* orthorhombic manganese dioxide (Pbcn): r2SCAN+U elastic shear modulus 144.7 GPa, elastic modulus (E) 359 GPa
* Mg(pyrazine)[Pt(CN)4] at −1.1% strain: PBE-D4 −ΔE_ads(SO2) 69.6 kJ mol⁻¹, −ΔE_ads(CO2) 39.8 kJ mol⁻¹, density (calc.) 1.69 g/cm³, limiting pore aperture 4.0 Å